r²SCAN run on monoclinic cesium dititanate [No. 12] finished: effective hole mass parallel to b = 4.3 mₑ, hole eff. mass (4° from bc-plane normal) = 12 mₑ, hole effective mass at 4 degrees from the crystallographic c direction = 23 mₑ
r²SCAN+rVV10 run on orthorhombic Br₂Cl₂Pt [No. 65] finished: hole effective mass along c = 1.3 mₑ, effective mass of holes in the a direction = 1.5 mₑ
r²SCAN+rVV10 run on C4N4Te [P212121] finished: effective hole mass parallel to b = 2.1 mₑ, effective mass of holes in the a direction = 2.9 mₑ, hole effective mass along c = 5.3 mₑ
r²SCAN+rVV10 run on Ag2TiTe3 [C2/m] finished: hole effective mass at 6 degrees from the crystallographic c direction = 0.17 mₑ, effective hole mass parallel to b = 0.23 mₑ, hole eff. mass (6° from bc-plane normal) = 0.66 mₑ